DFT results

Task: estimate the PET-OMat-S (machine-learned potential) result for a neutral rubidium vacancy defect (Vac_Rb) (6-fold site) in cubic Rb₃CrH₆ (No. 225) (40-atom supercell, referenced to the pure elements).
Answer: formation energy 0.81 eV

Task: estimate the r2SCAN meta-GGA result for a neutral gallium vacancy defect (Vac_Ga) (next to 4 As) in orthorhombic ordered In₀.₅Ga₀.₅As₀.₇₅Sb₀.₂₅ (No. 25) (32-atom supercell, referenced to the pure elements) (remark: doubtful).
Answer: formation energy 2.91 eV

Q: What does r2SCAN meta-GGA give for a neutral oxygen vacancy defect (Vac_O) in monoclinic BiTa₃O₉ (No. 11) (4f position, fractional coordinates 0.27, 0.54, 0.47, O-rich chemical potential)?
A: The formation energy is 4.99 eV.

Q: What does SevenNet-l3i5 (machine-learned potential) give for a neutral zinc vacancy defect (Vac_Zn) in hexagonal Co₃Zn (No. 187) (supercell of 36 atoms, under zinc-rich conditions)?
A: The formation energy is 0.45 eV.

Q: What does r2SCAN+D3(BJ) give for a neutral silicon vacancy defect (Vac_Si) (site 3 of 4) in orthorhombic W₃Ti₅Si₈ (No. 25) (32-atom supercell, referenced to the pure elements)?
A: The formation energy is 2.78 eV.

Q: What does r2SCAN meta-GGA give for a neutral cerium vacancy defect (Vac_Ce) in cubic CeMgNi₄ (No. 216) (Ce-rich) (remark: ends as Mg on Ce's site beside a vacancy of Mg)?
A: The formation energy is 2.22 eV.

Q: What does r2SCAN meta-GGA give for a neutral Cu vacancy in Cu4TiS4 (I-42m) (site 4e at 0 0 0.26, Cu-rich)?
A: The formation energy is 0.68 eV.

Task: estimate the DFT (PBEsol) result for a neutral titanium antisite on the lanthanum site (Ti_La) in rhombohedral sodium lanthanum titanate (NaLaTi₂O₆) (No. 146) (40-atom supercell, referenced to the pure elements) (remark: doubtful).
Answer: formation energy 3.20 eV

Q: What does DFT (PBEsol) give for a neutral platinum vacancy defect (Vac_Pt) in monoclinic Rh₃PtGa₂ (No. 10) (24-atom supercell, referenced to the pure elements)?
A: The formation energy is 1.92 eV.

Task: estimate the DFT (PBEsol) result for a neutral oxygen interstitial (Oᵢ) in orthorhombic La₃SbO₇ (No. 63) (44-atom supercell, referenced to the pure elements).
Answer: formation energy 0.89 eV

Task: estimate the HSE06 hybrid DFT result for a neutral Ba interstitial in Ba2SrCaSe4 (P2/m) (32-atom cell, from the pure elements) (remark: doubtful: it includes the strain energy of another functional's geometry).
Answer: formation energy 2.98 eV

Q: What does r2SCAN meta-GGA give for neutral interstitial copper (Cuᵢ) in rhombohedral GdTlS₂ (No. 166) (28-atom supercell, referenced to the pure elements)?
A: The formation energy is 1.82 eV.

Task: estimate the r2SCAN meta-GGA result for a neutral aluminum vacancy defect (Vac_Al) in A15 Mo₃Al (No. 223) (Al-rich).
Answer: formation energy 3.90 eV

Q: What does HSE06 hybrid DFT give for a neutral vanadium vacancy defect (Va_V) in rhombohedral Ti₃VWC₅ (No. 160) (40-atom supercell, referenced to the pure elements) (remark: doubtful: it includes the strain energy of another functional's geometry)?
A: The formation energy is 5.01 eV.

Q: What does r2SCAN meta-GGA give for a neutral silver vacancy defect (Vac_Ag) in tetragonal SrAgTeF (No. 129) (Ag-rich)?
A: The formation energy is 0.63 eV.

Task: estimate the r2SCAN meta-GGA result for a neutral Zn vacancy (site 1 of 2) in CdZn3Se4 (Pmm2) (32-atom cell, from the pure elements).
Answer: formation energy 3.72 eV

Task: estimate the r2SCAN+D3(BJ) result for a neutral indium vacancy defect (Vac_In) (site 2 of 6) in triclinic In₆AlPSb₆ (No. 1) (28-atom supercell, referenced to the pure elements) (remark: doubtful).
Answer: formation energy 3.11 eV

Task: estimate the optPBE-vdW result for a neutral Pd-on-Ca antisite in Ca2Ir3PdGe4 (P-4m2) (30-atom cell, from the pure elements) (remark: doubtful: it includes the strain energy of another functional's geometry).
Answer: formation energy 2.13 eV

Q: What does HSE06 hybrid DFT give for a neutral Si-on-Ge antisite in CaAg2GeSi (I4mm) (25-atom cell, from the pure elements) (remark: doubtful: it includes the strain energy of another functional's geometry)?
A: The formation energy is 0.08 eV.

Q: What does DFT (PBEsol) give for a neutral copper antisite on the silver site (Cu_Ag) in orthorhombic Au₄AgCu₂ (No. 55) (28-atom supercell, referenced to the pure elements)?
A: The formation energy is 0.27 eV.

Q: What does DFT (PBEsol) give for a neutral sulfur vacancy defect (Vac_S) (site 2 of 9) in a sheet of HfSn₄S₉Se (30-atom supercell, referenced to the pure elements)?
A: The formation energy is 1.60 eV.

Task: estimate the r2SCAN meta-GGA result for a neutral Ta vacancy in AlTaO4 (C2/m) (Ta-rich).
Answer: formation energy 15.51 eV

Task: estimate the BEEF-vdW result for a neutral silver antisite on the copper site (Ag_Cu) in cubic AgCu₂ (No. 227) (supercell of 48 atoms, under copper-rich conditions) (remark: doubtful: it includes the strain energy of another functional's geometry).
Answer: formation energy 0.57 eV

Q: What does DFT (PBEsol) give for a neutral fluorine vacancy defect (Vac_F) in rhombohedral FrRuF₆ (No. 166) (24-atom supercell, referenced to the pure elements)?
A: The formation energy is 3.67 eV.

Q: What does HSE06 hybrid DFT give for a neutral lead vacancy defect (Vac_Pb) (site 1 of 2) in orthorhombic Pb₄SnTe₅ (No. 71) (30-atom supercell, referenced to the pure elements) (remark: doubtful: it includes the strain energy of another functional's geometry)?
A: The formation energy is 1.96 eV.

Task: estimate the MS0 result for a neutral palladium antisite on the scandium site (Pd_Sc) (14-fold site) in rhombohedral Sc₄PdAu₂Ga (No. 166) (32-atom supercell, referenced to the pure elements) (remark: doubtful: it includes the strain energy of another functional's geometry).
Answer: formation energy 0.63 eV

Task: estimate the HSE06 hybrid DFT result for a neutral magnesium vacancy defect (Vac_Mg) in tetragonal MgAuCu₂ (No. 123) (32-atom supercell, referenced to the pure elements) (remark: doubtful: it includes the strain energy of another functional's geometry).
Answer: formation energy 1.55 eV

Q: What does r2SCAN meta-GGA give for a neutral nitrogen vacancy defect (Vac_N) in wurtzite-derived zinc silicon nitride (Wyckoff 4a, (x, y, z) = (0.06, 0.6, 0.35), N-rich chemical potentials)?
A: The formation energy is 5.37 eV.